According to DFT-r2SCAN, MgRhZn [Imma, orthorhombic] has a nearest neighbours (Zn–Zn) of 2.46 Å, a nearest neighbours (Rh–Zn) of 2.52 Å and a nearest neighbours (Mg–Rh) of 2.84 Å. According to HSE06+SOC, electrons in In2SnTe [I-42d] has a Seebeck coefficient at 600 K (doping 1e+18 per cm³) of -138 μV/K and a Seebeck coefficient at 600 K (doping 1e+19 per cm³) of -64 μV/K.